Simulation summary

## monoclinic CsCo₃O₆ [C2]
r2SCAN+U results
largest atomic magnetic moment: 1.05 μ_B
saturation magnetic polarisation Js: 0.00 T
energy by which FM order is favored over the best competing order: -19 meV per magnetic atom